Calculated properties

Calculations on RbIO2Cl2 (space group Cmcm, no. 63) with r²SCAN+rVV10 yield a conduction-band effective mass of 2.30 m_e.

Calculations on Ag2HgI4 (space group P-42m) with r²SCAN+rVV10 yield a conduction-band effective mass of 0.28 m_e.

Calculations on yttrium scandium indium nitride (Y2Sc2InN5) (space group Immm, no. 71) with r2SCAN yield a conduction-band effective mass of 0.35 m_e.

Calculations on Pb7S2Se2Te3 (space group C2/m, no. 12) with r2SCAN (remark: doubtful) yield a conduction-band effective mass of 0.17 m_e.

With r²SCAN+U+rVV10, we obtain for FeSeCl7 (space group P1, no. 1) a conduction-band effective mass of 12.00 m_e.

Calculations on Ag3PuCl6 (space group R-3) with r²SCAN+rVV10 yield a conduction-band effective mass of 30.00 m_e.

Calculations on Sr2Cu2ThSe5 (space group C2/m) with r²SCAN+rVV10 yield a conduction-band effective mass of 0.54 m_e.

With r²SCAN+rVV10, we obtain for Tl2CaSnCl6 (space group R3) a conduction-band effective mass of 1.20 m_e.

With LDA, we obtain for Na2TeF6 (space group P-31c, no. 163) a conduction-band effective mass of 1.72 m_e.

Calculations on magnesium zinc molybdenum oxide (Mg2ZnMoO6) (space group R3, no. 146) with r2SCAN yield a conduction-band effective mass of 2.60 m_e.

With r2SCAN, we obtain for Cd2Zn3Se4Te (space group Imm2, no. 44) a conduction-band effective mass of 0.11 m_e.

With r2SCAN, we obtain for lead titanium tin oxide (Pb2TiSnO6) (space group P4/mmm, no. 123) (remark: doubtful) a conduction-band effective mass of 0.77 m_e.

Calculations on barium yttrium gallium oxide (Ba6Y2Ga4O15) (space group P2/c, no. 13) with HSE06 with spin-orbit coupling where it matters, over all directions yield a conduction-band effective mass of 0.46 m_e.

Calculations on TlInSn2Br6 (space group R3) with r²SCAN+rVV10 yield a conduction-band effective mass of 0.86 m_e.

With r2SCAN, we obtain for Sm3NbO4S3 (space group Pna21) a conduction-band effective mass of 13.00 m_e.

Calculations on KZr2(PO4)3 (space group R-3c, no. 167) with r2SCAN yield a conduction-band effective mass of 8.20 m_e.

Calculations on potassium silver oxide (K3Ag2O4) (space group Cmcm, no. 63) with r2SCAN yield a conduction-band effective mass of 3.80 m_e.

With MS-B86bl, we obtain for Au3PTe2S2 (space group Pc, no. 7) a conduction-band effective mass of 0.53 m_e.

Calculations on lithium scandium vanadium chloride (LiScVCl6) (space group P-31c, no. 163) with r²SCAN+U yield a conduction-band effective mass of 6.20 m_e.

Calculations on K2Tl2Se3S (space group Fmm2, no. 42) with PBEsol (remark: doubtful) yield a conduction-band effective mass of 0.35 m_e.

With HSE06 with spin–orbit coupling, we obtain for kesterite Cu2ZnSnSe4 (space group I-4) a conduction-band effective mass of 0.11 m_e.

With r²SCAN+rVV10, we obtain for RbTlRuBr6 (space group P312) a conduction-band effective mass of 2.70 m_e.

Calculations on potassium palladium protactinium selenide (KPdPaSe3) (space group Cmcm, no. 63) with r²SCAN+rVV10 yield a conduction-band effective mass of 12.00 m_e.

Calculations on Gd3FeGaS7 (space group P63) with r2SCAN yield a conduction-band effective mass of 5.50 m_e.